crystal  symmetry  functional  shortest Cu–In distance [Å]  In–In nearest-neighbor distance [Å]  shortest La–In distance [Å]
tetragonal La2CuIn7  P4mm  DFT-r2SCAN  2.50  2.72  3.48